Simulation summary

We ran DFT-LDA on Cu4 Mg1 P2 in P42/mnm (-2.4% equibiaxial strain in (001)) and found that its density of states N(E) averaged over approximately EF ± 0.4 eV is 0.154 states/eV per atom.